DFT results

B4NP3 (Pmm2) by PBE => conventional cell volume (8 atoms) 82.00 Å³
RuNiGe2 (P4/mmm) by PBEsol => conventional cell volume (4 atoms) 52.21 Å³, volume per atom 13.05 Å³
TiTa3C4 (R-3m) by MACE-MPA-0 (machine-learned potential) => conventional cell volume (hexagonal axes) 262.0 Å³, number of atoms in the cell 24
MgLiCsS2 (I-4m2) by r2SCAN+rVV10 => conventional cell volume (Z = 2) 243.5 Å³
Ti2WNbO8 (Pm) by LDA => conventional cell volume (12 atoms) 127.3 Å³
BrCl6 (P622) by r2SCAN+rVV10 => conventional cell volume 478.8 Å³, number of formula units Z 2
Sr2HfO4 (Pbam) by r2SCAN => conventional cell volume (14 atoms) 207.8 Å³, volume per atom 14.84 Å³
Pa4K3O12 (Im-3m) by r2SCAN => conventional cell volume (Z = 2) 647.1 Å³, volume per atom 17.03 Å³
ordered WGe0.25Si1.75 (Pmm2) by r2SCAN => conventional cell volume 163.4 Å³, number of atoms in the cell 12
GaAlN2 (R3m) by PET-OMAD-S (machine-learned potential) => conventional cell volume (hexagonal axes) 262.5 Å³, number of formula units Z 6
Hg3VTe2F6 (C2/m) by r2SCAN+U => conventional cell volume (Z = 2) 491.3 Å³
AuZnKSe2 (Cmme) by MS1 => conventional cell volume (20 atoms) 547.1 Å³, volume per atom 27.36 Å³